First-principles data

| crystal | symmetry | method | result |
|---|---|---|---|
| Ca2YIn2 | #62 | r2SCAN | maximum ρλ over the transport axes 61.6 ×10⁻¹⁶ Ω m² |
| CaLa3Ga4 | #123 | r2SCAN | maximum ρλ over the transport axes 20.1 ×10⁻¹⁶ Ω m² |
| Mg2ZrPd3 | #123 | r2SCAN | maximum ρλ over the transport axes 18.5 ×10⁻¹⁶ Ω m² |
| Fe3Rh2Pt | P4/mmm | r2SCAN | maximum ρλ over the transport axes 24.6 ×10⁻¹⁶ Ω m² |
| Bi2Ge3Te6 | #160 | r2SCAN+rVV10 | maximum ρλ over the transport axes 280 ×10⁻¹⁶ Ω m² |
| V5Mo4Rh | #123 | r2SCAN | maximum ρλ over the transport axes 18.9 ×10⁻¹⁶ Ω m² |
| Nb3Rh2Ir3 | #47 | r2SCAN | maximum ρλ over the transport axes 12.8 ×10⁻¹⁶ Ω m² |
| ScNi2Sb | #194 | r2SCAN | maximum ρλ over the transport axes 23.1 ×10⁻¹⁶ Ω m² |
| SmAuGe | #186 | r2SCAN | maximum ρλ over the transport axes 128 ×10⁻¹⁶ Ω m² |
| Sc4Ru3Al | #123 | r2SCAN | maximum ρλ over the transport axes 12.4 ×10⁻¹⁶ Ω m² |
| TiCuSn4 | #124 | r2SCAN | maximum ρλ over the transport axes 19.5 ×10⁻¹⁶ Ω m²; spin polarization P of the electric current -25 % |
| Ti6O2N | P-31m | r2SCAN | maximum ρλ over the transport axes 16.5 ×10⁻¹⁶ Ω m² |
| lutetium tetraboride | #127 | r2SCAN | maximum ρλ over the transport axes 39.9 ×10⁻¹⁶ Ω m² |
| Sc3Ru2PdSn3 | #189 | r2SCAN | maximum ρλ over the transport axes 24.5 ×10⁻¹⁶ Ω m² |
| YHfP2 | #166 | r2SCAN | maximum ρλ over the transport axes 15.0 ×10⁻¹⁶ Ω m² |
| Ru2ZrGa | P4/mmm | r2SCAN | maximum ρλ over the transport axes 13.2 ×10⁻¹⁶ Ω m² |
| Ca2PdAu | #123 | r2SCAN | maximum ρλ over the transport axes 16.0 ×10⁻¹⁶ Ω m² |
| ZrPt6In | #123 | r2SCAN | maximum ρλ over the transport axes 17.8 ×10⁻¹⁶ Ω m² |
| Sr2CoN | #123 | r2SCAN+rVV10 | maximum ρλ over the transport axes 48.7 ×10⁻¹⁶ Ω m² |
| CoNiSn6 | #12 | r2SCAN | maximum ρλ over the transport axes 24.1 ×10⁻¹⁶ Ω m² |
| Y6Sn5 | #72 | r2SCAN | maximum ρλ over the transport axes 52.1 ×10⁻¹⁶ Ω m² |
| BaCaMgSn2 | #119 | r2SCAN | maximum ρλ over the transport axes 122 ×10⁻¹⁶ Ω m² |
| Ti3Ni2Pd2As4 | #6 | r2SCAN | maximum ρλ over the transport axes 114 ×10⁻¹⁶ Ω m² |
| BaCaAu2In2 | #164 | r2SCAN | maximum ρλ over the transport axes 37.5 ×10⁻¹⁶ Ω m² |
| Zr2AlSi2 | Immm | r2SCAN | maximum ρλ over the transport axes 20.9 ×10⁻¹⁶ Ω m² |
| Hf3Zr4TiN8 | #166 | r2SCAN | maximum ρλ over the transport axes 8.62 ×10⁻¹⁶ Ω m² |
| Sr5Pd2Zn5 | #12 | r2SCAN | maximum ρλ over the transport axes 28.4 ×10⁻¹⁶ Ω m² |
| YCo3H2 | #166 | r2SCAN | maximum ρλ over the transport axes 131 ×10⁻¹⁶ Ω m²; spin polarization P of the electric current 42 % |
| Sc3Co4Ga2 | C2/m | r2SCAN | maximum ρλ over the transport axes 32.7 ×10⁻¹⁶ Ω m²; spin polarization P of the electric current 45 % |
| K2InAs2 | C2/m | r2SCAN+rVV10 | maximum ρλ over the transport axes 511 ×10⁻¹⁶ Ω m² |
| La6Rh3Zn | P21/m | r2SCAN | maximum ρλ over the transport axes 56.8 ×10⁻¹⁶ Ω m² |
| Ti2NbP2 | #127 | r2SCAN | maximum ρλ over the transport axes 16.6 ×10⁻¹⁶ Ω m² |